Computed values

r2SCAN+rVV10 with HSE06 band edges predicts that cubic PbSe(111) covered by orthorhombic Li$_{2}$PdO$_{2}$(001) has a valence offset (film less substrate) of -1.43 eV.
DFT-HSE06 predicts that I-42d ZnSnAs2(100) on F-43m InP(100), fit 2 (remark: not checked against measurements) has a valence offset (film less substrate) of 0.52 eV and a conduction offset (film less substrate) of -0.21 eV.
r2SCAN+rVV10 with HSE06 band edges gives monoclinic InTaO$_{4}$(110) covered by cubic ZnS(110) a valence offset (film less substrate) of 1.92 eV and a conduction offset (film less substrate) of -0.04 eV.
r2SCAN+rVV10 with HSE06 band edges gives orthorhombic Ba$_{2}$PdF$_{6}$(100) covered by cubic CdSe(100) a valence offset (film less substrate) of 2.03 eV and a conduction offset (film less substrate) of -0.609 eV.
r2SCAN+rVV10 with HSE06 band edges gives hexagonal MgTe(10-10) covered by rhombohedral CaPdF$_{6}$(12-32) a valence offset (film less substrate) of -2.17 eV and a conduction offset (film less substrate) of -0.85 eV.
r2SCAN+rVV10 with HSE06 band edges gives tetragonal HfO$_{2}$(001) covered by orthorhombic CaZrO$_{3}$(010) a valence offset (film less substrate) of 0.165 eV and a conduction offset (film less substrate) of -0.507 eV.
r2SCAN+rVV10 with HSE06 band edges gives tetragonal SnO$_{2}$(100) covered by rhombohedral KNdTe$_{2}$(10-14) (remark: 4f levels left out) a valence offset (film less substrate) of 3.22 eV and a conduction offset (film less substrate) of 1.95 eV.
r2SCAN+rVV10 with HSE06 band edges predicts that hexagonal LaBr$_{3}$(10-11) covered by orthorhombic PdSe$_{2}$(001) has a valence offset (film less substrate) of 2.50 eV.
r2SCAN+rVV10 with HSE06 band edges gives P-3m1 MgO2H2(0001) on Fd-3m Si(100), fit 2 a valence offset (film less substrate) of -0.889 eV and a conduction offset (film less substrate) of 4.54 eV.
r2SCAN+rVV10 with HSE06 band edges gives cubic YN(100) covered by rhombohedral IrF$_{3}$(10-11) a valence offset (film less substrate) of -0.27 eV and a conduction offset (film less substrate) of 1.90 eV.
r2SCAN+rVV10 gives tetragonal AlGaAs$_{2}$(001) [zincblende (100)] covered by tetragonal MgSiAs$_{2}$(001), coincidence cell 3 (remark: not checked against measurements) a valence offset (film less substrate) of -0.07 eV and a conduction offset (film less substrate) of 0.01 eV.
r2SCAN+rVV10 with HSE06 band edges gives tetragonal AlInP$_{2}$(100) [zincblende (110)] covered by cubic GaAs(110) (remark: not checked against measurements) a valence offset (film less substrate) of 0.72 eV and a conduction offset (film less substrate) of -0.16 eV. As measured, the interface of GaAs with In0.5Al0.5P has a valence band offset of 0.62 eV (GaAs's edge is the higher) and a conduction band offset of 0.31 eV (In0.5Al0.5P's edge is the higher).